Calculated properties

BaNi2Pt6HgSi8 in P1
functional: PBEsol
total moment μ$_{tot}$: 0.00 μB per formula unit